DFT results

Task: estimate the PBE0 result for interstitial H next to interstitial O in monoclinic HfO2 in P21/c.
Answer: complex binding energy (Hᵢ• + Oᵢ× -> (Hᵢ-Oᵢ)•, isolated defects minus complex) 0.24 eV, complex binding energy (Hᵢ• + Oᵢ′′ -> (Hᵢ-Oᵢ)′, isolated defects minus complex) 1.10 eV and complex binding energy (Hᵢ′ + Oᵢ′′ -> (Hᵢ-Oᵢ)′′′, isolated defects minus complex) -0.10 eV

Task: estimate the DFT-HSE06 result for a Si–O defect pair (Si_In–Oᵢ) in bixbyite diindium trioxide.
Answer: complex binding energy (Fermi level at the host's own trapped hole's level, isolated defects minus complex) 0.25 eV, complex binding energy (Fermi energy at mid-gap, isolated defects minus complex) 0.94 eV, complex binding energy (Fermi energy at the conduction band edge, isolated defects minus complex) 1.42 eV and complex binding energy (neutral defects, isolated defects minus complex) 0.94 eV

Q: What does DFT-r2SCAN give for an Al–vacancy defect pair (Al_Zn–V_S) in zinc-blende ZnS in F4̄3m, No. 216?
A: The complex binding energy (Al_Zn• + V_S•• -> (Al_Zn-V_S)•••, isolated defects minus complex) is -1.51 eV, the complex binding energy (Al_Zn• + V_S× -> (Al_Zn-V_S)•, isolated defects minus complex) is -0.25 eV and the complex binding energy (Al_Zn• + V_S′′ -> (Al_Zn-V_S)′, isolated defects minus complex) is 0.83 eV.

Task: estimate the DFT-HSE06 result for an As–C defect pair (As_B–C_As) in cubic boron monoarsenide in F4̄3m, No. 216 (remark: As_B–C_As(0) can rearrange into a lower defect; As_B–C_As can rearrange into a lower defect).
Answer: complex binding energy (As_B• + C_As′ -> (As_B-C_As)×, isolated defects minus complex) 1.58 eV

Task: estimate the DFT-HSE06 result for Ge on Ga's site next to a vacancy of N in wurtzite GaN in P63mc.
Answer: complex binding energy (Fermi energy at the valence band edge, isolated defects minus complex) -1.39 eV, complex binding energy (Fermi energy at mid-gap, isolated defects minus complex) -0.54 eV, complex binding energy (Fermi energy at the conduction band edge, isolated defects minus complex) 1.09 eV and complex binding energy (neutral defects, isolated defects minus complex) 1.09 eV

Task: estimate the DFT-r2SCAN result for Al on Si's site next to a vacancy of N in beta-Si3N4 in P63/m.
Answer: complex binding energy (Al_Si′ + V_N••• -> (Al_Si-V_N)••, isolated defects minus complex) 2.20 eV, complex binding energy (Al_Si′ + V_N• -> (Al_Si-V_N)×, isolated defects minus complex) 1.38 eV, complex binding energy (Al_Si′ + V_N× -> (Al_Si-V_N)′, isolated defects minus complex) 0.68 eV and complex binding energy (Al_Si′ + V_N′ -> (Al_Si-V_N)′′, isolated defects minus complex) -0.25 eV

Task: estimate the DFT-HSE06 result for a Ga–Si defect pair (Ga_As–Si_As) in zinc-blende gallium monoarsenide.
Answer: complex binding energy (Fermi energy at the valence band edge, isolated defects minus complex) 0.49 eV, complex binding energy (Fermi energy at mid-gap, isolated defects minus complex) 0.05 eV, complex binding energy (Fermi energy at the conduction band edge, isolated defects minus complex) -0.55 eV and complex binding energy (neutral defects, isolated defects minus complex) 0.60 eV

Q: What does PBE0 give for a Zr–H defect pair (Zr_Ga–Hᵢ) in beta-gallium sesquioxide in C2/m, No. 12?
A: The complex binding energy (Zr_Ga• + Hᵢ• -> (Zr_Ga-Hᵢ)••, isolated defects minus complex) is -0.42 eV.

Task: estimate the DFT-HSE06 result for a Si–H defect pair (Si_Ge–Hᵢ) in quartz-type germanium(IV) oxide (remark: the host may rearrange around Si_Ge–H_i(-1); the host may rearrange around H_i(-1)).
Answer: complex binding energy (Si_Ge× + Hᵢ′ -> (Si_Ge-Hᵢ)′, isolated defects minus complex) 0.00 eV

Q: What does DFT-HSE06 give for a Ge–Mg defect pair (Ge_Si–Mg_Si) in 4H-carborundum?
A: The complex binding energy (Ge_Si× + Mg_Si• -> (Ge_Si-Mg_Si)•, isolated defects minus complex) is -0.04 eV, the complex binding energy (Ge_Si× + Mg_Si× -> (Ge_Si-Mg_Si)×, isolated defects minus complex) is -0.05 eV, the complex binding energy (Ge_Si× + Mg_Si′ -> (Ge_Si-Mg_Si)′, isolated defects minus complex) is -0.04 eV and the complex binding energy (Ge_Si× + Mg_Si′′ -> (Ge_Si-Mg_Si)′′, isolated defects minus complex) is -0.10 eV.

Task: estimate the DFT-HSE06 result for a B–Sb defect pair (B_Ge–Sb_Si) in zinc-blende SiGe (an ordered alloy).
Answer: complex binding energy (Fermi energy at the valence band edge, isolated defects minus complex) 0.47 eV, complex binding energy (Fermi energy at mid-gap, isolated defects minus complex) 0.47 eV, complex binding energy (Fermi energy at the conduction band edge, isolated defects minus complex) 0.47 eV and complex binding energy (neutral defects, isolated defects minus complex) 1.57 eV

Q: What does DFT-r2SCAN give for a Cl–P defect pair (Cl_Te–P_Te) in zinc telluride in F4̄3m, No. 216 (remark: the host may rearrange around Cl_Te–P_Te(-2); the host may rearrange around Cl_Te(-1))?
A: The complex binding energy (Cl_Te′ + P_Te′ -> (Cl_Te-P_Te)′′, isolated defects minus complex) is -0.12 eV.

Task: estimate the DFT-r2SCAN result for a Ga–F defect pair (Ga_Zr–Fᵢ) in monoclinic zirconium(IV) oxide in P2₁/c, No. 14 (remark: F_i can rearrange into a lower defect).
Answer: complex binding energy (Ga_Zr′ + Fᵢ′ -> (Ga_Zr-Fᵢ)′′, isolated defects minus complex) 0.21 eV

Q: What does DFT-HSE06 give for an Al–C defect pair (Al_B–C_B) in hexagonal boron nitride?
A: The complex binding energy (Al_B× + C_B• -> (Al_B-C_B)•, isolated defects minus complex) is 0.43 eV, the complex binding energy (Al_B× + C_B× -> (Al_B-C_B)×, isolated defects minus complex) is 0.17 eV and the complex binding energy (Al_B′ + C_B× -> (Al_B-C_B)′, isolated defects minus complex) is 0.60 eV.

Q: What does DFT-HSE06 give for an Al–In defect pair (Al_Sn–In_Sn) in rutile tin(IV) oxide in P4₂/mnm, No. 136 (remark: Al_Sn–In_Sn(+2) can rearrange into a lower defect; the host may rearrange around Al_Sn–In_Sn(+2))?
A: The complex binding energy (Al_Sn• + In_Sn• -> (Al_Sn-In_Sn)••, isolated defects minus complex) is 0.85 eV.

Task: estimate the DFT-HSE06 result for Al on Mg's site next to Al on Mg's site in MgO in Fm-3m.
Answer: complex binding energy (Al_Mg• + Al_Mg• -> (Al_Mg-Al_Mg)••, isolated defects minus complex) -0.38 eV

Q: What does DFT-r2SCAN give for a F–S defect pair (F_O–S_O) in wurtzite zinc monoxide in P6₃mc, No. 186?
A: The complex binding energy (F_O• + S_O× -> (F_O-S_O)•, isolated defects minus complex) is 0.04 eV.

Q: What does DFT-HSE06 give for N on O's site next to P on Si's site in ZrSiO4 in I41/amd?
A: The complex binding energy (Fermi energy at mid-gap, isolated defects minus complex) is 1.00 eV and the complex binding energy (neutral defects, isolated defects minus complex) is 4.49 eV.

Q: What does DFT-HSE06 give for a C–O defect pair (C_S–O_S) in 2H-tungsten(IV) sulfide (remark: C_S–O_S(0) has its parts in two layers)?
A: The complex binding energy (C_S× + O_S× -> (C_S-O_S)×, isolated defects minus complex) is 0.00 eV.

Q: What does DFT-HSE06 give for a Sc–H defect pair (Sc_Hf–Hᵢ) in hafnium zirconate in Pc, No. 7 (an ordered alloy)?
A: The complex binding energy (Sc_Hf× + Hᵢ• -> (Sc_Hf-Hᵢ)•, isolated defects minus complex) is 0.22 eV, the complex binding energy (Sc_Hf′ + Hᵢ• -> (Sc_Hf-Hᵢ)×, isolated defects minus complex) is 0.40 eV and the complex binding energy (Sc_Hf′ + Hᵢ′ -> (Sc_Hf-Hᵢ)′′, isolated defects minus complex) is -0.01 eV.

Task: estimate the DFT-HSE06 result for a Bi–Si defect pair (Bi_Si–Siᵢ) in diamond cubic elemental silicon.
Answer: complex binding energy (Bi_Si• + Siᵢ•• -> (Bi_Si-Siᵢ)•••, isolated defects minus complex) -0.65 eV, complex binding energy (Bi_Si• + Siᵢ× -> (Bi_Si-Siᵢ)•, isolated defects minus complex) 0.03 eV, complex binding energy (Bi_Si• + Siᵢ′ -> (Bi_Si-Siᵢ)×, isolated defects minus complex) 0.47 eV and complex binding energy (Bi_Si× + Siᵢ′ -> (Bi_Si-Siᵢ)′, isolated defects minus complex) 0.65 eV

Q: What does DFT-HSE06 give for a C–vacancy defect pair (C_Si–V_Si) in alpha-quartz silicon(IV) oxide in P3₂21, No. 154 (remark: C_Si–v_Si(-3) may not be converged; C_Si–v_Si can rearrange into a lower defect; v_Si(-3) may not be converged)?
A: The complex binding energy (C_Si× + V_Si′′′ -> (C_Si-V_Si)′′′, isolated defects minus complex) is 1.07 eV.

Q: What does DFT-r2SCAN give for an Ag–H defect pair (Ag_Cd–Hᵢ) in zinc-blende cadmium(II) telluride?
A: The complex binding energy (Ag_Cd′ + Hᵢ• -> (Ag_Cd-Hᵢ)×, isolated defects minus complex) is 0.71 eV.

Task: estimate the DFT-HSE06 result for Al on Si's site next to interstitial H in Si2N2O in Cmc21.
Answer: complex binding energy (Al_Si× + Hᵢ• -> (Al_Si-Hᵢ)•, isolated defects minus complex) 0.50 eV, complex binding energy (Al_Si′ + Hᵢ• -> (Al_Si-Hᵢ)×, isolated defects minus complex) 1.24 eV and complex binding energy (Al_Si′ + Hᵢ′ -> (Al_Si-Hᵢ)′′, isolated defects minus complex) -0.63 eV